First-principles data

Within r2SCAN+rVV10 with HSE06 band edges, Cu₃NbS₄(100) [P4̄3m] on GaAs(100) [F4̄3m], fit 2 is found to have a valence offset (film less substrate) of -1.91 eV and a conduction offset (film less substrate) of -0.635 eV.
SrHI₃O₉ in P2₁/c, #14 was studied in hybrid DFT (HSE06), where its lattice constant a equals 7.119 Å, its lattice constant b equals 16.345 Å, its lattice constant c equals 7.451 Å and its cell angle β equals 92.61 degrees.
the junction between InGaP (87.5% In) and InGaP (56.25% In), coherently strained to (001)-oriented In₀.₈₇₅Ga₀.₁₂₅P was studied in HSE06 with spin–orbit coupling, where its electron barrier from the first layer into the second equals 0.171 eV, its hole barrier from the first layer into the second equals -0.120 eV, its calculated first layer's gap equals 1.45 eV and its calculated second layer's gap equals 1.50 eV.
Cs₂Na₄CuAgO₄ in Cmmm, #65 was studied in MS1 (remark: doubtful: it includes the strain energy of another functional's geometry), where its energy of formation equals -1.07 eV per atom.
Within r2SCAN with HSE06 band edges, the hydrogen interstitial (Hᵢ) in BiScO₄ in Cmmm, #65 (in equilibrium with the competing phases the host would decompose into) is found to have a formation energy with Fermi level at valence band top (charge +1) of -1.20 eV and a formation energy with Fermi level at valence band top (charge 0) of 0.53 eV.
HfTaN3 in Pnma was studied in r2SCANh, where its net moment equals 0.00 μB per atom.
Within DFT (r2SCAN), ScPt₂Ga in Cmcm, #63 is found to have a quadrupole coupling size (Ga) of 17.2 MHz and a highest NQR line (Ga) of 8.93 MHz.
Within dielectric-dependent PBE0, amorphous Mg0.7Lu0.3O0.7N0.3 on GaN (remark: a learned potential made the glass) is found to have a calculated insulator gap of 3.474 eV.
Within DFT (r2SCAN), Fe₅Co₂₄ in I4̄3m, #217 is found to have a largest atomic moment of 3.14 μB, a magnetisation of 2.11 T, a size of the spin polarisation at Fermi level of 73 % and a lead of parallel spins over the best other order of 41 meV per magnetic atom.
Within DFT (r2SCAN), YNiIn6 in P4/mmm is found to have a mean Bader charge (Y) of 1.58 e, a mean Bader charge (Ni) of -0.54 e and a mean Bader charge (In) of -0.17 e.
KSeO₂F in P2₁/m, #11 was studied in DFT (PBEsol) (remark: without LO-TO splitting), where its top optical phonon equals 880 cm⁻¹.
a BiInO₄(111̄) slab in P2₁/c, #14 was studied in HSE06, as a correction to r2SCAN+rVV10 (remark: a learned potential puts a cut that couldn't be used 0.09 J/m² lower), where its surface ionisation energy by HSE06 equals 8.88 eV and its surface electron affinity by HSE06 at the most stable face equals 7.52 eV.
Li2AgAsS4 in I-42m was studied in DFT (r2SCAN), where its hole mass (harmonic mean over directions) equals 1.285 m_e.
Y₂W₂O₉ in P2₁/c, #14 was studied in DFT (r2SCAN), where its bulk modulus equals 138 GPa.
Within r2SCAN+rVV10, a SnS₂/WSe₂ van der Waals heterostructure is found to have a binding energy of 14.9 meV/Å², a spacing of 3.45 Å and an interface dipole of 0.0564 eV.
Within r2SCAN with HSE06 band edges, interstitial Ga in luzonite Ga3AlAs4 in P-43m (in the growth that favours it most) (remark: further charges may be stable) is found to have a formation energy with Fermi level in mid gap of 2.65 eV.
CePd2Al8 in C2/m was studied in DFT (r2SCAN), where its states at the Fermi level per eV per atom of its element (Ce 5d) equals 0.25, its states at the Fermi level per eV per atom of its element (Ce 4f) equals 0.48, its states at the Fermi level per eV per atom of its element (Pd 4d) equals 0.063 and its states at the Fermi level per eV per atom of its element (Al 3p) equals 0.14.
MnAu₇ in I4/mmm, #139 was studied in DFT (r2SCAN), where its electrons per atom (filled shells, Mn 3d) equals 5.4, its band centre from the Fermi level (filled shells, Mn 3d) equals -3.68 eV, its electrons per atom (filled shells, Au 5d) equals 9.8 and its band centre from the Fermi level (filled shells, Au 5d) equals -4.51 eV.
Within r2SCAN+rVV10 with HSE06 band edges, a silver-on-cadmium antisite (AgCd) in Ag₂CdSnS₄ in I4̄2m, #121 is found to have a transition level above valence band (0/-1) of 0.17 eV and a transition level below conduction band (0/-1) of 1.14 eV.
Within DFT (r2SCAN), Sc₅SiS₅ in C2/m, #12 is found to have a unscreened plasma energy of free electrons of 2.97 eV, a least unscreened plasma energy over polarisations of 2.68 eV, a lowest plasmon of 0.97 eV, a width of clear window above plasmon of 0.08 eV, a sunlight absorbed by an opaque piece of 67 % and a daylight through a 10 nm film of 51 %.
Within DFT (r2SCAN), SrYF₅ in P4/mmm, #123 is found to have an electron density of states mass of 1.3 m_e, an effective density of conduction states at 300 K of 3.5e+19 per cm³, a distance to the next conduction band of 0.68 eV, a hole mass of 8.5 m_e, a hole density of states mass of 13 m_e and an effective density of valence states at 300 K of 1.1e+21 per cm³.
The 99Ru Mössbauer spectrum of MnRuRh4 in P4/mmm was studied in DFT (r2SCAN), where its isomer shift against Ru metal (Ru) equals -0.03 mm/s, its quadrupole coupling (Ru) equals -0.09 mm/s and its field gradient's asymmetry (Ru) equals 0.00.
PbFCl-type ZrOS was studied in DFT (r2SCAN), where its density equals 5.60 g/cm³, its energy above competing phases equals 29 meV/atom and its cohesive energy equals 6.60 eV/atom. When ZrOS (phase not stated) is measured, the density is 4.87 g/cm³.
Zr3CoZn in C2/m was studied in DFT (r2SCAN), where its resistivity times mean free path along worst axis equals 27.3 ×10⁻¹⁶ Ω m².